Calculated properties

## L12-ordered Fe3Pt
DFT-r2SCAN results
remark: doubtful: the cells may differ in a second way, such as a distortion that only some of them made, so their differences needn't come from the stated change
density of states within about 0.2 eV of the Fermi level: 0.959 states/eV per atom

## Zr-Rh-Al compound ZrRh5Al4 (space group P4/mmm), (1 1 0)-oriented surface, 8.4 Å thick layer
HISS results
density of states within about 0.2 eV of the Fermi level: 0.396 states/eV per atom

## In-Au-Ni-Sn compound InAuNiSn (space group P3m1), +1.5% (11-20) biaxial strain
DFT-PBEsol results
density of states within about 0.2 eV of the Fermi level: 0.528 states/eV per atom
mean Fermi velocity: 7.285 10⁵ m/s
Drude plasma energy (mean over directions): 6.842 eV
resistivity times mean free path, ρλ (mean over directions): 9.049 10⁻¹⁶ Ω m²
mean in-plane stress, positive in tension: 1.826 GPa

## CaPdPtGe2 (space group I-4m2)
optB86b-vdW results
density of states within about 0.2 eV of the Fermi level: 0.536 states/eV per atom

## ZrCu2Ni2Ga (space group Imm2), +1% biaxial strain in the (001) plane
MN15-L results
density of states within about 0.2 eV of the Fermi level: 0.723 states/eV per atom

## Ag-Cu-Al compound Ag2CuAl4 (space group Imm2)
mBEEF results
density of states within about 0.2 eV of the Fermi level: 0.331 states/eV per atom

## Fe3Al2 (space group Fdd2)
DFT-HSE06 results
density of states within about 0.2 eV of the Fermi level: 0.264 states/eV per atom
spin polarisation near the Fermi level: -61.44 %
largest spin moment on one atom: 2.809 μB

## Ta-Mo-Ir compound TaMoIr2 (space group Pmmm)
DFT-r2SCAN results
density of states within about 0.2 eV of the Fermi level: 0.716 states/eV per atom
mean Fermi velocity: 5.499 10⁵ m/s
Drude plasma energy (mean over directions): 7.339 eV
resistivity times mean free path, ρλ (mean over directions): 6.726 10⁻¹⁶ Ω m²

## Pt5NiPdSi2 (space group I-4m2), +1% biaxial strain in the (001) plane
DFT-HSE06 results
density of states within about 0.2 eV of the Fermi level: 0.394 states/eV per atom

## scandium sulfide (Sc5S2) (space group C2/c), (0 0 1)-oriented surface, 12.4 Å thick layer
r²SCAN+D3(BJ)-ATM results
density of states within about 0.2 eV of the Fermi level: 1.091 states/eV per atom

## Ti-Rh compound TiRh7 (space group Fm-3m), -2% (110) biaxial strain
DFT-HSE06 results
remark: doubtful: the k-mesh, or the interpolation on it, may be too coarse
density of states within about 0.2 eV of the Fermi level: 0.789 states/eV per atom

## Sn5Ge2Si3 (space group Imm2), -1.6% (100) biaxial strain
DFT (LDA) results
density of states within about 0.2 eV of the Fermi level: 0.128 states/eV per atom
energy relative to the unstrained cell: 3.849 meV/atom
mean in-plane stress, positive in tension: -1.403 GPa